Simulation summary

Li8S3Te (Pm-3m, cubic) / LDA (remark: doubtful: it includes the strain energy of another functional's geometry) / energy of mixing from Li2S and Li2Te in the Fm-3m structure: 36.16 meV/atom